First-principles data

crystal, symmetry, functional, result, observed
ErMn2O5, Pbam, r²SCAN+U, rigidity modulus 93.6 GPa; E 239 GPa; Poisson ratio (ν) 0.28; density 6.90 g/cm3; B 173 GPa; Ranganathan–Ostoja-Starzewski anisotropy index 0.37, density = 6.81 g/cm³ (X-ray)
strontium calcium manganese oxide SrCa₃Mn₈O₁₆, Pm, r²SCAN+U, rigidity modulus 73 GPa; E 186 GPa, -
intermetallic W₃NiRh₄, I4/mmm, r2SCAN, rigidity modulus 141 GPa; E 365 GPa; Poisson ratio (ν) 0.30; density 15.1 g/cm3; B 303 GPa; Ranganathan–Ostoja-Starzewski anisotropy index 0.73, -
intermetallic MgTa₂Ru₃, P4/mmm, r2SCAN, rigidity modulus 113 GPa; E 283 GPa; Poisson ratio (ν) 0.25; density 12.2 g/cm3; B 189 GPa; Ranganathan–Ostoja-Starzewski anisotropy index 0.13, -
rubidium zinc hydride Rb₃ZnH₅, I4/mcm, r2SCAN, rigidity modulus 10.7 GPa; E 26.2 GPa; Poisson ratio (ν) 0.22; density 3.05 g/cm3; B 15.6 GPa; Ranganathan–Ostoja-Starzewski anisotropy index 0.18, -
intermetallic BaSr₈In₂, C2/m, r2SCAN, rigidity modulus 8.0 GPa; E 20.3 GPa; Poisson ratio (ν) 0.26; density 3.32 g/cm3; B 13.8 GPa; Ranganathan–Ostoja-Starzewski anisotropy index 1.9, -
intermetallic Pd₂AuAl, P4/mmm, r2SCAN, rigidity modulus 72.0 GPa; E 190 GPa; Poisson ratio (ν) 0.32; density 12 g/cm3; B 177 GPa; Ranganathan–Ostoja-Starzewski anisotropy index 0.49, -
ordered W₀.₇₅Mo₀.₂₅, Fm3̄m, r2SCAN, rigidity modulus 153 GPa; E 395 GPa, -
europium nickel arsenide EuNi₅As₃, Cmcm, r2SCAN, rigidity modulus 56.2 GPa; E 148 GPa; Poisson ratio (ν) 0.32; density 8.44 g/cm3; B 138 GPa; Ranganathan–Ostoja-Starzewski anisotropy index 0.38, -
intermetallic Ca₂HfRh₄Al, I4/mmm, r2SCAN, rigidity modulus 46 GPa; E 123 GPa, -
scandium selenide Sc₃Se₄, C2/m, r2SCAN, rigidity modulus 41.8 GPa; E 101 GPa; Poisson ratio (ν) 0.21; density 4.66 g/cm3; B 57.9 GPa; Ranganathan–Ostoja-Starzewski anisotropy index 0.32, -
intermetallic SrZn₂GaAl, I4mm, r2SCAN, rigidity modulus 36.9 GPa; E 91.6 GPa; Poisson ratio (ν) 0.24; density 5.10 g/cm3; B 58.8 GPa; Ranganathan–Ostoja-Starzewski anisotropy index 0.25, -
manganese bismuth telluride (Bi₂MnTe₄), R3̄m, r²SCAN+rVV10, rigidity modulus 19 GPa; E 47 GPa, -
hafnium tantalum boride HfTa₂B₄, Immm, r2SCAN, rigidity modulus 237 GPa; E 556 GPa; Poisson ratio (ν) 0.17; density 13 g/cm3; B 284 GPa; Ranganathan–Ostoja-Starzewski anisotropy index 0.12, -
dilithium tetrafluoroberyllate (Li₂BeF₄), R3̄, r2SCAN, rigidity modulus 18.6 GPa; E 50.0 GPa; Poisson ratio (ν) 0.35; density 2.19 g/cm3; B 53.9 GPa; Ranganathan–Ostoja-Starzewski anisotropy index 0.40, -
YFe5B2, P4/mmm, r2SCAN, rigidity modulus 69 GPa; E 177 GPa, -
beryllium chromium nitride BeCrN₂, R3m, r2SCAN, rigidity modulus 199 GPa; E 487 GPa, -
Sr6Rh2Pt, P-31m, r2SCAN, rigidity modulus 11.8 GPa; E 31.3 GPa; Poisson ratio (ν) 0.33; density 4.73 g/cm3; B 30.3 GPa; Ranganathan–Ostoja-Starzewski anisotropy index 0.41, -
zinc cobalt fluoride ZnCo₃F₈, C222, r²SCAN+U, rigidity modulus 23.0 GPa; E 61.0 GPa; Poisson ratio (ν) 0.33; density 4.16 g/cm3; B 56.8 GPa; Ranganathan–Ostoja-Starzewski anisotropy index 0.45, -
rubidium manganese bromide Rb₃Mn₂Br₇, I4/mmm, r²SCAN+U+rVV10, rigidity modulus 10.0 GPa; E 26.4 GPa; Poisson ratio (ν) 0.32; density 3.96 g/cm3; B 23.9 GPa; Ranganathan–Ostoja-Starzewski anisotropy index 1.1, -
scandium zirconium nitride Sc₂ZrN₃, I4/mmm, r2SCAN, rigidity modulus 176 GPa; E 422 GPa, -
intermetallic SrPdGa₃, I4mm, r2SCAN, rigidity modulus 31.9 GPa; E 83.2 GPa; Poisson ratio (ν) 0.31; density 6.55 g/cm3; B 70.6 GPa; Ranganathan–Ostoja-Starzewski anisotropy index 0.34, -
LaCuSi, P63/mmc, r2SCAN, rigidity modulus 48.0 GPa; E 122 GPa; Poisson ratio (ν) 0.27; density 5.93 g/cm3; B 86.0 GPa; Ranganathan–Ostoja-Starzewski anisotropy index 0.32, -
intermetallic KPt₄Zn₂, P4/mmm, r2SCAN, rigidity modulus 26 GPa; E 69 GPa, -
calcium scandium ruthenium oxide CaScRuO₆, P3̄1c, r2SCAN, rigidity modulus 46.7 GPa; E 122 GPa; Poisson ratio (ν) 0.30; density 4.02 g/cm3; B 89.9 GPa; Ranganathan–Ostoja-Starzewski anisotropy index 0.89, -
diindium trisulfide (In₂S₃), R3m, r2SCAN, rigidity modulus 15 GPa; E 39 GPa, -
Ba₂Ru₂P₂N, C2/m, r2SCAN, rigidity modulus 45.6 GPa; E 116 GPa; Poisson ratio (ν) 0.27; density 6.40 g/cm3; B 82.6 GPa; Ranganathan–Ostoja-Starzewski anisotropy index 0.52, -
intermetallic Sr₂Pt₂In, Immm, r2SCAN, rigidity modulus 29.0 GPa; E 76.5 GPa; Poisson ratio (ν) 0.32; density 8.96 g/cm3; B 68.4 GPa; Ranganathan–Ostoja-Starzewski anisotropy index 0.34, -
barium tin telluride BaSnTe₂, R3̄m, r2SCAN, rigidity modulus 20 GPa; E 51 GPa, -
iridium bismuth arsenide IrBiAs, P2₁/c, r2SCAN, rigidity modulus 80.2 GPa; E 200 GPa; Poisson ratio (ν) 0.25; density 12.4 g/cm3; B 130 GPa; Ranganathan–Ostoja-Starzewski anisotropy index 0.42, -
HoFe6Ge6, Cmcm, r2SCAN, rigidity modulus 83 GPa; E 205 GPa, -
tetragonal lead(II) titanate, -, r2SCAN, rigidity modulus 43.9 GPa; E 110 GPa; Poisson ratio (ν) 0.25; density 7.60 g/cm3; B 40.7 GPa; Ranganathan–Ostoja-Starzewski anisotropy index 6.3, "Young's modulus = 81 GPa (298 K), Poisson's ratio = 0.2 (tetragonal perovskite), density = 7.9 g/cm³ (single crystal), bulk modulus = 81.56 GPa"